First-principles data

Sr2Fe(CN)2 [No. 72]
functional: DFT-r2SCAN
unit cell volume (28 atoms): 399.6 Å³

In3Ga2Al3P7N [No. 8]
functional: DFT-PBEsol
cell volume V: 660.0 Å³
number of atoms in the cell: 32
volume per atom: 20.63 Å³

CuAl3 [No. 15]
functional: DFT-PBEsol
volume of the unit cell (16 atoms): 235.8 Å³

Pu2H3Se [No. 194]
functional: DFT-r2SCAN
cell volume (Z = 2): 180.0 Å³
volume per atom: 15.00 Å³

CuAgGaAlTe4 [No. 5]
functional: DFT-HSE06
volume of the conventional unit cell (16 atoms): 466.8 Å³

Cr2GeO5 [No. 15]
functional: DFT-r2SCAN
unit-cell volume: 313.6 Å³
number of atoms in the cell: 32

YBi2ScO8 [No. 5]
functional: r2SCAN+rVV10
cell volume V (Z = 2): 298.3 Å³
volume per atom: 12.43 Å³

Sc6Ni16Ge7 [Fm-3m]
functional: DFT-r2SCAN
volume of the unit cell: 1542 Å³
number of formula units Z: 4

Si
functional: DFT-r2SCAN
volume of the conventional unit cell (8 atoms): 161.8 Å³
volume per atom: 20.23 Å³

LuIn3 [No. 221]
functional: DFT-PBEsol
unit-cell volume: 92.60 Å³
number of formula units Z: 1

Nb4C3O2 [No. 12]
functional: DFT-r2SCAN
unit cell volume (Z = 2): 215.6 Å³

In3GaP3Sb [No. 38]
functional: DFT-HSE06
volume of the unit cell: 422.8 Å³
number of formula units Z: 2

LaY3Ag2 [P4/mmm]
functional: DFT-r2SCAN
volume of the conventional unit cell (6 atoms): 166.9 Å³
volume per atom: 27.82 Å³

BGO (Bi4Ge3O12)
functional: vdW-DF-cx
unit-cell volume (76 atoms): 1154 Å³

Zr4C2SbS [No. 187]
functional: DFT-r2SCAN
unit cell volume: 134.1 Å³
number of atoms in the cell: 8

LiTiCu4 [No. 216]
functional: DFT-r2SCAN
volume of the unit cell: 312.7 Å³
number of atoms in the cell: 24